Simulation summary

We ran DFT (r2SCAN) on Mg₂Ir₂P [P4/mbm, tetragonal] and found that its unscreened free-electron (Drude) plasma energy is 4.41 eV, its minimum Drude plasma frequency over polarization directions is 3.83 eV, its lowest plasmon excitation energy is 12.99 eV, its solar-weighted absorptance of an optically thick sample is 46 %, its T_lum (film thickness 10 nm) is 33 % and its hyperbolic bandwidth is 0.19 eV.
When Sm₂BiO₂ [I4/mmm, tetragonal] is calculated with DFT (r2SCAN), the unscreened free-electron (Drude) plasma energy is 4.55 eV, the minimum Drude plasma frequency over polarization directions is 0.23 eV, the lowest plasmon excitation energy is 2.22 eV, the above-plasmon transparency window width is 0.43 eV, the solar-weighted absorptance of an optically thick sample is 48 % and the T_lum (film thickness 10 nm) is 95 %.